Calculated properties

With SevenNet-l3i5 (machine-learned potential), we obtain for trigonal Cu2CdSnO4 [P-3m1, no. 164] a unit cell volume of 121.4 Å³ and a number of formula units Z of 1.
Calculations on orthorhombic InGa2NAs2 [Imm2, no. 44] with DFT-HSE06 yield a unit-cell volume (Z = 2) of 240.3 Å³.